{"compound": "Zr2NbAu", "space_group": "P4/mmm", "system": "neutral Nb vacancy defect, 32-atom supercell", "method": "DFT (PBEsol)", "average DOS within approximately ±0.4 eV of the Fermi level [states/eV per atom]": 1.036}
{"compound": "Ca2Pt4InSb3", "space_group": "P-4m2", "method": "r2SCAN meta-GGA", "interband ε2 at 0.5 eV": 44, "interband ε2 at 0.75 eV": 33, "interband ε2 at 1 eV": 22, "interband ε2 at 1.25 eV": 15, "interband ε2 at 1.5 eV": 14, "interband ε2 at 2 eV": 11}
{"compound": "U2Np3NbN6", "space_group": "C2/m", "method": "r2SCAN meta-GGA", "magnetic moment at the U site [Bohr magnetons]": -0.67, "magnetic moment at the Nb site [Bohr magnetons]": -0.14}
{"compound": "Mn6SbO12", "space_group": "R-3", "method": "r2SCAN+U", "mean phonon frequency [cm-1]": 360, "TD derived from the average phonon frequency [K]": 691, "largest phonon DOS gap [cm-1]": 66, "ZPE [meV per atom]": 67.0, "isochoric specific heat capacity (298 K) [J/(g K)]": 0.564}
{"compound": "LuTa0.25Nb0.75O4", "space_group": "C2/c", "system": "random solid solution", "method": "HSE06 hybrid DFT", "calculated electronic band gap Eg with SOC included [eV]": 5.22, "calculated min. direct gap [eV]": 5.37, "calculated band gap bowing parameter [eV]": 0.63}
{"compound": "Hf16.67Si16.67O66.67 glass (at.%)", "system": "Cl interstitial defect", "method": "HSE06 hybrid DFT", "remark": "this method missed its lab check; a learned potential made the glass; only 2 of 6 sites gave a value", "spread (1σ) across sites of the vertical defect level above Ev for charge -1 to 0 [eV]": 0.00}
{"compound": "TlTaBr6", "space_group": "C2/c", "method": "r2SCAN+rVV10", "Tl 6s electron count per atom (filled states)": 2.0, "barycentre of the filled part of the Tl 6s band referenced to the valence band edge Ev [eV]": -3.17, "Tl 6p electron count per atom (filled states)": 0.8, "Ta 5d electron count per atom (filled states)": 3.4, "Br 4p electron count per atom (filled states)": 5.2, "barycentre of the filled part of the Br 4p band referenced to the valence band edge Ev [eV]": -1.77}
{"compound": "ScZrNiZn", "space_group": "F-43m", "method": "r2SCAN meta-GGA", "modulus of rigidity (G) [GPa]": 41.0, "Young's modulus E [GPa]": 110, "Poisson's ratio": 0.34, "crystallographic density Dx [g/cm3]": 6.28, "B [GPa]": 112, "universal anisotropy index A^U": 0.10}